Simulation summary

DFT-r2SCAN gives HfTa₂Ir₉ (P4/mmm) (remark: metallic, and in good metals electrons carry most of the heat) a bulk over shear modulus of 1.60, a longitudinal sound speed of 5.39 km/s, a transverse sound speed of 3.14 km/s, a mean sound speed of 3.49 km/s, a Debye temperature of 421 K and a minimum lattice thermal conductivity of 1.1 W/(m K).
r2SCAN+rVV10 predicts that CHN5O3 (Cc) has an electron density of states mass of 17 m_e, an effective density of conduction states at 300 K of 1.7e+21 per cm³, a distance to the next conduction band of 0.00 eV, a hole mass of 6.5 m_e, a hole density of states mass of 12 m_e and an effective density of valence states at 300 K of 9.8e+20 per cm³.
r2SCAN+rVV10 predicts that Na₂TlAcBr₆ (R3) has an energy above hull of 81 meV/atom, a cohesive energy of 3.53 eV/atom, a density of 4.65 g/cm³ and a formation energy with spin-orbit coupling of -1.774 eV/atom.
DFT-r2SCAN gives Sr₂Ir₄Sn₃Ge (P4̄m2) a resistivity times mean free path along worst axis of 66.8 ×10⁻¹⁶ Ω m².
DFT-PBEsol predicts that ScAlN₂ (P4/nmm) (remark: doubtful: the gap is so narrow that the bands may be crossed or inverted) has a calculated smallest direct gap of 0.145 eV.
DFT-r2SCAN predicts that Pt3B (P2221) has a shear modulus of 63.5 GPa, a Young's modulus of 176 GPa, a Poisson ratio of 0.38, a density of 18 g/cm³, a hydrostatic bulk modulus of 247 GPa and a universal anisotropy index of 2.2.
r2SCAN+rVV10 gives monolayer GaS on ZrN(100) (remark: the sheet didn't stay whole) a unrelaxed work of separation of 1.75 J/m², a spacing of 2.76 Å, a work function of the contact of 2.15 eV and a change of vacuum level on adding the sheet of 1.99 eV.
DFT-r2SCAN predicts that Sr₄Zn₂AlSi₅ (P6̄m2) has a permittivity at 633 nm (ε1) of 4.7 and a permittivity at 633 nm (ε2) of 8.9.
DFT-r2SCAN gives Fe₂ZnSn₄ (R3̄m) (remark: not the ground state) a density of 7.451 g/cm³, a mean distance to the nearest neighbour of 2.640 Å, a lattice constant a of 4.360 Å, a lattice constant c of 26.47 Å and a mean distance from the Fe site to its 8 nearest neighbours of 2.703 Å.
r2SCAN+rVV10 predicts that P-3m1 Er2O2Se(0001) on P-3m1 Nd2O3(0001) has a work of separation of 2.63 J/m², a shortest distance across of 2.23 Å and an interface dipole of 0.473 eV.
DFT-r2SCAN gives CeRu4As12 (Im-3) (at 600 K) a cubic forces at classical thermal displacements percent of harmonic of 20, a four phonon percent of heat carrying phonons scattering of 11 and a tunnelling percent of conductivity of 8.
r2SCAN+rVV10 predicts that P21/m NbSe3(10-2) on Fm-3m Cu(100), fit 3 has a work of separation of 1.24 J/m², a shortest distance across of 2.37 Å and a contact potential of -0.0629 eV.
r2SCAN+rVV10 gives SrSn₃I₈ (R3̄m) a nearest neighbours (Sn–I) of 3.19 Å and a nearest neighbours (Sr–I) of 3.26 Å.
DFT-r2SCAN gives Rb2TaPd3S6 (Fmmm) a states at the Fermi level of 0.44 per eV per atom.
r2SCAN shifted to the HSE06 gap gives CoPaUS₄ (P1̄) a calculated onset above band gap of 0.00 eV, an onset of direct absorption at 10 per μm of 0.52 eV, a direct absorption at 589 nm of 29 per μm and an efficiency of an ideal solar cell 0.5 μm thick by direct absorption of 9.8 %.
DFT-r2SCAN predicts that Sb₂(HPO₃)₃ (P1̄) has an electrons per atom (filled shells, P 3p) of 1.5, a band centre from the valence band top (filled shells, P 3p) of -5.94 eV, an electrons per atom (filled shells, O 2p) of 5.0 and a band centre from the valence band top (filled shells, O 2p) of -3.47 eV.
DFT-r2SCAN predicts that half-Heusler ScAuPb has an energy above hull of 0.0 meV/atom, a cohesive energy of 4.08 eV/atom, a density of 10.49 g/cm³ and a formation energy with spin-orbit coupling of -0.682 eV/atom.
DFT-PBEsol predicts that Ba₂TiSnO₆ (Fm3̄m) has a volume of 13 Å³ per atom.
DFT-r2SCAN predicts that HfPt6Cu5 (Cmmm) has a states at Fermi level with spin-orbit coupling of 0.38 per eV per atom and a cohesive energy with spin-orbit coupling of 5.14 eV/atom.
DFT-r2SCAN gives KAlAs2O7 (P-1) an energy above hull of 0.0 meV/atom, a cohesive energy of 4.71 eV/atom and a density of 3.69 g/cm³. In experiments on it, the density is 3.712 g/cm³ (triclinic, calculated from lattice parameters, X-ray diffraction).
r2SCAN+rVV10 predicts that NbW₂Te₂Se₄ (P3m1) has a density of 8.19 g/cm³.
r2SCAN+rVV10 predicts that TcI₃ (Pmmn) has a density of 5.83 g/cm³, an energy above competing phases of 33 meV/atom and a cohesive energy of 2.92 eV/atom.
r2SCAN+rVV10 gives Eu(NO₃)(OH)₂ (P2₁) a largest spin moment within a sphere of 5.96 μB and a best other order less best altermagnet of -0.3 meV per magnetic atom.
DFT-r2SCAN gives NdRe₂ Laves phase a unscreened plasma energy of free electrons of 3.64 eV, a lowest plasmon of 15.93 eV, a plasmonic quality −ε1/ε2 at 633 nm of 0.17, a sunlight absorbed by an opaque piece of 34 %, a daylight through a 10 nm film of 16 % and a width of hyperbolic range of 0.00 eV.